Computed values

compound & symmetry & system & theory & result \\
\hline
Cs2CoCrS4 & C2/m & double counting: fixed, kelvin: 600 & PBEsol+DMFT at 600 K with a fixed double counting, paramagnetic & mass enhancement m*/m from DFT+DMFT 2.2; Sommerfeld parameter γ per f.u. in dynamical mean-field theory (DMFT) 77.0 mJ/(mol K²); max. long-lived local moment m$_{z}$ (DMFT, PM phase) 1.2 μB; largest equal-time local moment along one axis in DMFT 2.04 μB \\
Cs$_{2}$Co$_{3}$S$_{4}$ & Ibam, no. 72 & double counting: fixed, kelvin: 600 & PBEsol+DMFT at 600 K with a fixed double counting, paramagnetic & mass enhancement m*/m from DFT+DMFT 2.9; Sommerfeld parameter γ per f.u. in dynamical mean-field theory (DMFT) 72.2 mJ/(mol K²); max. long-lived local moment m$_{z}$ (DMFT, PM phase) 1.5 μB; largest equal-time local moment along one axis in DMFT 1.95 μB \\
YTi6Cl16 & Pnnm & - & PBEsol+DMFT at 600 K, paramagnetic & mass enhancement m*/m from DFT+DMFT 1.9; Sommerfeld parameter γ per f.u. in dynamical mean-field theory (DMFT) 108.6 mJ/(mol K²); largest equal-time local moment along one axis in DMFT 1.58 μB; paramagnetic DMFT band gap 0.0 eV \\
KCo$_{2}$Se$_{2}$ & I4/mmm, no. 139 & double counting: fixed, kelvin: 600 & PBEsol+DMFT at 600 K with a fixed double counting, paramagnetic & mass enhancement m*/m from DFT+DMFT 4.5; Sommerfeld parameter γ per f.u. in dynamical mean-field theory (DMFT) 83.1 mJ/(mol K²); max. long-lived local moment m$_{z}$ (DMFT, PM phase) 1.6 μB; largest equal-time local moment along one axis in DMFT 1.92 μB \\